r2SCAN predicts that Cs2Sr(SeO3)2 (space group R-3m) has a unit cell volume (hexagonal axes, Z = 3) of 675.2 Å³. PBE gives SiGeC4N8 (space group P-43m) a unit cell volume of 313.4 Å³, a number of atoms in the cell of 14 and a volume per atom of 22.39 Å³. PET-OMat-S (machine-learned potential) predicts that octalithium stannate (space group R-3) has a unit cell volume (hexagonal axes, 45 atoms) of 405.4 Å³ and a volume per atom of 9.008 Å³. r²SCAN+U gives scandium chromite (space group R3c) a unit cell volume (hexagonal axes, Z = 6) of 316.8 Å³ and a volume per atom of 10.56 Å³. HSE12s predicts that Hf3Ag (space group P4/mmm) has a unit cell volume of 85.71 Å³ and a number of formula units Z of 1. PET-OMat-S (machine-learned potential) gives VFeCoRh (space group Pmmm) a unit cell volume (4 atoms) of 49.16 Å³. r2SCAN predicts that LaCo2Ga2 (space group I4/mmm) has a unit cell volume (Z = 2) of 172.4 Å³. PBE predicts that Mg4SO3 (space group Pm-3m) has a unit cell volume of 96.03 Å³ and a number of formula units Z of 1. OFR2 gives Zr8AgAuIn2 (space group C2/m) a unit cell volume of 507.6 Å³ and a number of formula units Z of 2. LDA predicts that Heusler TiPd2Sn (space group Fm-3m) has a unit cell volume of 253.8 Å³ and a number of formula units Z of 4. r2SCAN predicts that BaNiRuAs2 (space group I-4m2) has a unit cell volume (10 atoms) of 207.0 Å³. HSEsol predicts that Mg26GeSe27 (space group F-43m) has a unit cell volume (Z = 4) of 5629 Å³ and a volume per atom of 26.06 Å³.